First-principles data

When substitutional tantalum on the titanium site in monoclinic ZrTiSi2O8 in Cm (1 in 4) is calculated with MS-PBEl (remark: doubtful: it includes the strain energy of another functional's geometry), the substitution energy is 1.67 eV. When amorphous Al53Y47 oxynitride with 39% N is calculated with r2SCAN+rVV10 (remark: a learned potential made the glass), the mean Born charge (Al) is 2.54 e, the mean Born charge (N) is -2.64 e, the mean Born charge (O) is -2.30 e and the mean Born charge (Y) is 3.62 e. When cubic Cu4AuBi in F-43m is calculated with DFT (r2SCAN), the field gradient Vzz (Cu) is -5.23 ×10²¹ V/m², the field gradient's asymmetry (Cu) is 0.00, the quadrupole coupling size (Cu) is 27.8 MHz, the highest NQR line (Cu) is 13.9 MHz, the field gradient Vzz (Au) is 0.00 ×10²¹ V/m² and the field gradient Vzz (Bi) is 0.00 ×10²¹ V/m². When cubic Lu2Ru2O7(211) in Fd-3m is calculated with DFT (r2SCAN) (remark: may be polar), the surface energy is 1.81 J/m2.